Calculated properties

Formula, Space group, Functional, States at Fermi level with spin-orbit coupling [per eV per atom]
AuHf₄N₃, "P6₃/mmc, No. 194", r2SCAN, 0.29